Computed values

Cu$_2$Al$_2$S$_3$Te (C2)
functional: DFT (LDA)
transverse wave speed c$_T$ in a polycrystalline solid: 2.764 km s⁻¹
Debye temperature Θ$_D$ from the average sound velocity: 342.2 K